Calculated properties

Task: estimate the a fit to the RPA's screening (on r2SCAN's bands) result for orthorhombic Cs₂LiAlAs₂ (Ibam, no. 72).
Answer: inverse range of the dielectric screening 1.15 Å⁻¹

Q: What does DFT (PBE) give for monoclinic Si₇C (C2/m, no. 12)?
A: The density of electronic states g(E) within roughly 0.4 eV on either side of the Fermi level is 0.094 states/eV per atom.

Task: estimate the r2SCAN+U+rVV10 result for orthorhombic KMnCl₃ (Pnma, no. 62).
Answer: E_f -1.91 eV atom⁻¹
In the lab, KMnCl3 (phase not stated) shows a formation enthalpy of -223.4 kcal/mol (298 K, solution calorimetry).

Task: estimate the rigid-ion Morse (force field) result for hexagonal MgZnO₂ (P-6m2, no. 187) (-3% equibiaxial strain in (0001), other strain components zero).
Answer: energy relative to the unstrained structure 24.75 meV atom⁻¹ and mean in-plane normal stress in the tension-positive convention -13.27 GPa